How well do first-principles methods describe PtS (P42/mmc)?

Band gap. Calculations give 0.72 eV with r2SCAN+rVV10, corrected for spin-orbit coupling, 0.36 eV with DFT-PBE, 2.03 eV with B3LYP, on the r2SCAN structure, 2.29 eV with PBE0, 1.20 eV with GW (G0W0 from PBEsol), 1.47 eV with HSE06 with spin-orbit coupling, 0.46 eV with DFT (LDA), 1.12 eV with GW (G0W0 from PBE), 0.62 eV with TPSS, 2.31 eV with HISS, 1.35 eV with GW (G0W0 from r2SCAN), 0.56 eV with OFR2, 0.79 eV with mBJ and 0.70 eV with r2SCAN, corrected for spin-orbit coupling. Measurements give 0.8 eV (optical gap, 300 K, direct) and 0.64 eV (tetragonal, B17, polycrystal, thermal gap, p-type).

Cohesive energy. Calculations give 4.99 eV/atom with AFQMC, on the r2SCAN structure, 4.65 eV/atom with diffusion Monte Carlo, on the r2SCAN structure, 4.86 eV/atom with DFT-r2SCAN, 4.59 eV/atom with RPA, on the r2SCAN structure and 5.12 eV/atom with r2SCAN+rVV10. Measurements give 921 kJ/mol, or 4.77 eV per atom (heats of formation).

Heat capacity at 300 K. Calculations give 44.02 J/(K mol PtS) with PET-OMAD-S (machine-learned potential), 43.16 J/(K mol PtS) with DFT-PBEsol and 43.32 J/(K mol PtS) with DFT-r2SCAN. In the lab it is 10.37 cal/(mol K) (heat capacity, 298 K).